Computed values

crystal & space group & system & functional & result \\
\hline
calcium hafnium sulfide (Ca$_{2}$HfS$_{4}$) & Pbam, #55 & on the lattice of Sr2HfS4 & LDA & mean electron mass 0.55 m_e \\
Mg2ZnSeS2 & Cmc21 & electrons & HSE06+SOC & highest power factor over relaxation time (300 K) 1.9 ×10¹⁰ W/(m K² s); highest power factor over relaxation time (600 K) 5.4 ×10¹⁰ W/(m K² s); highest power factor over relaxation time (900 K) 9.6 ×10¹⁰ W/(m K² s) \\